First-principles data

With DFT-r2SCAN, we obtain for Gd₄RhIn (F4̄3m) a number of electrons in occupied 5d states per Gd atom of 2.1, an occupied Gd 5d band centre relative to EF of -1.56 eV, a number of electrons in occupied 4f states per Gd atom of 7.0, an occupied Gd 4f band centre relative to EF of -5.41 eV, a number of electrons in occupied 4d states per Rh atom of 8.4 and an occupied Rh 4d band centre relative to EF of -2.64 eV.
Calculations on ZrW₂(110) (Fd3̄m) on a ZnSnF₆(011̄2) (R3̄) substrate with r²SCAN+rVV10 with HSE06 band edges (remark: this method failed a lab check: a barrier's change between two metals on one substrate) yield an n-type SBH of 0.71 eV and a p-type SBH of 5.61 eV.
Calculations on KCu2AsBr6 (R-3) with r²SCAN+rVV10 yield a magnitude of CQ(Cu) of 46.0 MHz, a highest pure quadrupole resonance frequency of copper of 23.0 MHz, an electric field gradient Vzz at As of -0.70 ×10²¹ V/m², an EFG asymmetry (As) of 0.00, a magnitude of CQ(As) of 5.23 MHz and a highest pure quadrupole resonance frequency of arsenic of 2.61 MHz.
Calculations on Ra₂CePdO₆ (Fm3̄m) with DFT-r2SCAN yield a distance to the convex hull of 0.0 meV/atom, a crystal binding energy relative to isolated atoms of 5.32 eV atom⁻¹, a volumetric mass density of 8.61 g/cm^3 and a formation energy with SOC of -2.514 eV atom⁻¹.
With DFT-HSE06, we obtain for the XPS O 1s signal of MnInO₃ (P6₃/mmc) a VBM-referenced binding energy (BE) of 527.85 eV.
With DFT-r2SCAN, we obtain for La₅Y₂Sc (Pbam) a V/N of 35.4 Å³/atom.
Calculations on P63/mmc WS2(0001) on R-3m CdCN2(11-20) with r²SCAN+rVV10 yield a work of separation (WoS) of 0.36 J/m², a closest atomic contact across the interface of 2.94 Å and an interface dipole Δ of -0.36 eV.
With DFT-r2SCAN, we obtain for Al₄TiO₈ (C2/m) a mean linear CTE at 300 K of 4.5 ×10⁻⁶ K⁻¹, a mean coefficient of linear thermal expansion from 300 to 1000 K of 6.3 ×10⁻⁶ K⁻¹, a coefficient of thermal expansion at 300 K in the full quasiharmonic approximation of 4.6 ×10⁻⁶ K⁻¹, a Gruneisen constant at 300 K of 0.89, a (∂P/∂T)_V at 300 K of 2.4 MPa/K and a zero-point volume expansion of 0.81 % of volume.
With DFT-r2SCAN, we obtain for Sc₇In (Fm3̄m) a number of electrons in occupied 3d states per Sc atom of 1.8, an occupied Sc 3d band centre relative to EF of -0.89 eV, a number of electrons in occupied 5s states per In atom of 1.3, an occupied In 5s band centre relative to EF of -5.91 eV, a number of electrons in occupied 5p states per In atom of 3.0 and an occupied In 5p band centre relative to EF of -2.09 eV.
With r²SCAN + SOC, we obtain for BaO2 (Cmce) a SOC-induced valence-band spin splitting of 0.00 meV, a valence-band spin-splitting coefficient α of 0.00 eV Å, a conduction-electron spin splitting of 0.00 meV and a linear spin-splitting coefficient of the conduction band of 0.00 eV Å.
With DFT-r2SCAN, we obtain for LaNi₂In₃ (P6/mmm) an electric field gradient Vzz at Ni of -2.27 ×10²¹ V/m², an EFG asymmetry (Ni) of 0.54, a magnitude of CQ(Ni) of 8.91 MHz and a highest pure quadrupole resonance frequency of nickel of 4.66 MHz.
Calculations on KNa₂SbBr₆ (R3) with r²SCAN + SOC yield a SOC-induced valence-band spin splitting of 57 meV, a CB split-off energy of 0.48 eV and a conduction-electron spin splitting of 82 meV.
Calculations on dietzeite (Ca₂CrO₄(IO₃)₂·H₂O) with DFT-r2SCAN yield a distance to the convex hull of 3 meV/atom, a crystal binding energy relative to isolated atoms of 4.13 eV atom⁻¹, a volumetric mass density of 3.82 g/cm^3 and a formation energy with SOC of -1.568 eV atom⁻¹.
With a thermal average over PBEsol's bands (fitted to HSE06's), we obtain for InGeSe3 (P-31m) an electron conductivity mass m*c of 0.16 m₀.
Calculations on Tl₂NiFeF₆ (I4/mmm) with r²SCAN+U yield a Ni spin moment magnitude (with SOC) of 1.74 μB, a Fe spin moment magnitude (with SOC) of 3.44 μB and a total spin mag. moment incl. SO coupling of 2.00 μB per formula unit.
With DFT-HSE06, we obtain for a Ni-for-Mg substitution in chalcopyrite MgSiAs₂ (I4̄2d) an acceptor level (0/1-) above Ev of 1.11 eV and an acceptor level (0/1-) below Ec of 0.70 eV.
Calculations on amorphous germanium-arsenic-selenium (38 at.% Ge, 19 at.% As and 43 at.% Se) with r²SCAN+rVV10 (remark: a learned potential made the glass) yield a specific mass of 4.70 g/cm^3.
Calculations on V5Ag (Cmmm) with DFT-r2SCAN yield a V/N of 13.9 Å³/atom.
Calculations on CoSi(100) (P2₁3) on a BaZrN₂(001) (P4/nmm) substrate with r²SCAN+rVV10 with HSE06 band edges (remark: this method failed a lab check: a barrier's change between two metals on one substrate) yield an n-type SBH of 0.0668 eV and a p-type SBH of 1.92 eV.
Calculations on SrF (Fddd) with DFT-r2SCAN yield a visible transmittance T_vis at a film thickness of 10 nm of 82 %, a hyperbolic spectral bandwidth Δ(ħω) of 0.14 eV and an average interband ε₂ between 800 and 2500 nm of 16.
Calculations on MgCdTe₂ (Pmc2₁) with r²SCAN+rVV10 shifted to the HSE06 gap yield a refractive index at 589 nm for light polarized along a of 2.67, a RI at 589 nm (along b) of 2.66 and a refractive index at 589 nm for light polarized along c of 2.68.
Calculations on PtSn(101̄1) (P6₃/mmc) deposited on SiC(110) (F4̄3m) with r²SCAN+rVV10 (remark: this method failed a lab check: work of separation) yield a work of separation (WoS) of 2.48 J/m².
With PET-OMat-S (machine-learned potential), we obtain for Co₅Al (Amm2) a V/N of 11.2 Å³/atom.
With DFT-PBEsol, we obtain for CsRbOsO₄ (I4̄) a V/N of 26.3 Å³/atom.